Within DFT (r2SCAN), scandium polonide (ScPo) in R$\bar{3}$m is found to have a signed spin polarisation of the current (majority +, minority −) of 0.00 %, a smallest unscreened plasma frequency for any polarisation direction of 2.59 eV, a largest principal value of the plasma frequency tensor of 3.68 eV, a resistivity × mean free path (ρλ) of 20.1 10⁻¹⁶ Ω m², a ρ × λ (best axis) of 14.1 10⁻¹⁶ Ω m² and a resistivity times electron mean free path along the axis where the product is largest of 25.6 10⁻¹⁶ Ω m². Within DFT (r2SCAN), BaOs$_{4}$Sb$_{12}$ in Im$\bar{3}$ is found to have a signed spin polarisation of the current (majority +, minority −) of 0.00 %, a smallest unscreened plasma frequency for any polarisation direction of 1.92 eV, a largest principal value of the plasma frequency tensor of 1.92 eV, a resistivity × mean free path (ρλ) of 35.4 10⁻¹⁶ Ω m², a ρ × λ (best axis) of 35.4 10⁻¹⁶ Ω m² and a resistivity times electron mean free path along the axis where the product is largest of 35.4 10⁻¹⁶ Ω m². Within DFT (r2SCAN), Lu$_{3}$ZrN$_{4}$ in Cmmm is found to have a signed spin polarisation of the current (majority +, minority −) of 0.00 %, a smallest unscreened plasma frequency for any polarisation direction of 4.88 eV, a largest principal value of the plasma frequency tensor of 5.15 eV, a resistivity × mean free path (ρλ) of 18.2 10⁻¹⁶ Ω m², a ρ × λ (best axis) of 17.5 10⁻¹⁶ Ω m² and a resistivity times electron mean free path along the axis where the product is largest of 19.6 10⁻¹⁶ Ω m².